Calculated properties

We ran r²SCAN on rhombohedral Mn2Co4GaSn (R-3m) (remark: metallic, and in good metals electrons carry most of the heat) and found that its bulk/shear modulus ratio is 1.85, its speed of sound (longitudinal) is 5.79 km/s, its v_t is 3.25 km/s, its v_m is 3.62 km/s, its θ_D is 466 K and its κ_min is 1.3 W/m·K.
When hexagonal BaNbO3 (P6_3/mmc) is calculated with r²SCAN, the photon-energy span of the optically clear window above the lowest-lying plasmon mode is 0.00 eV, the width of the photon-energy interval showing hyperbolic behaviour is 0.17 eV, the C* (CIE L*C*h) is 29, the lightness L* is 31, the colour coordinate a* is 28 and the colour coordinate b* is -7.
We ran r²SCAN on tetragonal Zr4WZn3 (P4/mmm) and found that its interband contribution to ε_2 at 3 eV is 18 and its interband contribution to ε_2 at 5 eV is 10.
We ran AM05 on NaAg2AlCl6 (R3) and found that its orientationally averaged effective hole mass (harmonic average) is 2.715 m_e.
We ran PBEsol+D3(BJ) on tetragonal Li2CdSiTe4 (I-42m) and found that its orientationally averaged effective hole mass (harmonic average) is 0.349 m_e, its G_Hill is 11.76 GPa, its Hill-averaged Young's modulus is 31.98 GPa, its elastic stiffness constant C11 is 51.56 GPa and its elastic stiffness constant C12 is 36.75 GPa.
We ran DFT-LDA on orthorhombic CH2ClI (Pna2_1) (+1% isotropic strain within the (001) plane) and found that its orientationally averaged effective hole mass (harmonic average) is 2.991 m_e.
We ran r2SCAN+rVV10 on hexagonal C3H3InO6 (P6_3) and found that its formation energy relative to the convex hull is 130 meV per atom, its cohesive energy is 4.95 eV/atom and its mass per unit volume is 2.72 g/cm³.
When tetragonal PrRh2P2 (P4/nmm) is calculated with r²SCAN, the formation energy from the elements is -1.20 eV/atom.
When cubic TaTcIrAl (F-43m) is calculated with DFT-LDA, the theoretical band-gap energy is 0.00 eV.
When a (10-1)-oriented surface of monoclinic Gd2SiO5 (P2_1/c) (O-terminated, with 2 O beneath) is calculated with r²SCAN, the on-site magnetic moment μ of the outermost Gd atoms is 6.84 μB.
We ran r²SCAN on Si as a dilute alloying solute in orthorhombic MnFe6Ga6 (Immm) (remark: it replaces Ga; with a chemical potential of -0.14 eV for the replaced atom) and found that its impurity solution energy relative to its pure element is -0.28 eV.
We ran r²SCAN on Sr9La6Al6Re4O35 (Immm) and found that its site magnetic moment (max.) is 1.09 μB, its magnetization is 0.00 T and its energy change from FM to the most stable non-FM ordering is -386 meV per magnetic atom.